crystal, functional, remark, result
Pm-3m LaSn3(100) on Pnma Cr3C(001), r²SCAN+rVV10, -, ideal work of separation 3.33 J m⁻²; shortest interfacial contact distance 2.56 Å; V_CPD 0.04 eV
Imm2 Cu2GeTe3(101) on R3m InSe(0001), r²SCAN+rVV10, this method failed a lab check: work of separation, ideal work of separation 0.25 J m⁻²
orthorhombic Ge2ON2(110) deposited on ferroelectric orthorhombic HfO2(210), r²SCAN+rVV10, -, ideal work of separation 2.18 J m⁻²; shortest interfacial contact distance 1.76 Å; interface dipole Δ 0.07 eV
"H-phase Ti2AlN(0001) deposited on cubic CoGa(110), lattice match 2", r²SCAN+rVV10, -, ideal work of separation 4.73 J m⁻²; shortest interfacial contact distance 2.45 Å; V_CPD -0.142 eV
tetragonal Ba2HfS4(001) deposited on cubic PbS(100), r²SCAN+rVV10, -, ideal work of separation 0.49 J m⁻²; shortest interfacial contact distance 2.79 Å; interface dipole Δ -0.78 eV
R3m InSe(0001) on Pmc21 AlInN2(110) [wurtzite (10-10)], r²SCAN+rVV10, -, ideal work of separation 0.420 J m⁻²; shortest interfacial contact distance 2.89 Å; interface dipole Δ -0.307 eV
hexagonal BeO(11-20) deposited on hexagonal CaAgP(10-10), r²SCAN+rVV10, -, ideal work of separation 0.61 J m⁻²; shortest interfacial contact distance 2.29 Å; interface dipole Δ -0.10 eV
monoclinic Ga2O3(100) deposited on monoclinic Li3TaO4(001), r²SCAN+rVV10, -, ideal work of separation 1.84 J m⁻²; shortest interfacial contact distance 1.94 Å; interface dipole Δ 0.554 eV
cubic HfO2(111) deposited on tetragonal MgF2(100), r²SCAN+rVV10, -, ideal work of separation 1.32 J m⁻²; shortest interfacial contact distance 1.98 Å; interface dipole Δ -0.690 eV
cementite-type Cr3C(010) deposited on hexagonal MoTe2(0001), r²SCAN+rVV10, this method failed a lab check: work of separation, ideal work of separation 1.74 J m⁻²
orthorhombic MoO3(100) deposited on orthorhombic Bi2MoO6(100), r²SCAN+rVV10, -, ideal work of separation 0.22 J m⁻²; shortest interfacial contact distance 2.65 Å; interface dipole Δ 0.46 eV
Fd-3m ZnAl2S4(110) on R-3m B(11-20), r²SCAN+rVV10, -, ideal work of separation 2.24 J m⁻²; shortest interfacial contact distance 1.87 Å; interface dipole Δ 0.107 eV
F-43m HfPdSn(110) on P-62m NaO(10-10), r²SCAN+rVV10, -, ideal work of separation 4.54 J m⁻²; shortest interfacial contact distance 1.94 Å; interface dipole Δ 3.46 eV
tetragonal BaCu2O2(100) deposited on orthorhombic GdScO3(110), r²SCAN+rVV10, -, ideal work of separation 1.63 J m⁻²; shortest interfacial contact distance 1.87 Å; interface dipole Δ -1.82 eV
Pt3Sn(111) on Li2CO3(001) (zabuyelite structure), r²SCAN+rVV10, this method failed a lab check: a work of adhesion's change between two substrates, ideal work of separation 0.50 J m⁻²; interfacial work of adhesion (bounded above by 2γ of the metal) 0.50 J m⁻²; wetting angle θ 135 °
half-Heusler YNiSb(110) deposited on zinc-blende AgI(110), r²SCAN+rVV10, -, ideal work of separation 1.48 J m⁻²; shortest interfacial contact distance 2.70 Å; interface dipole Δ -0.881 eV